r2SCAN meta-GGA gives cubic perovskite KMgH3 a volume of the unit cell of 63.40 Å³ and a number of atoms in the cell of 5.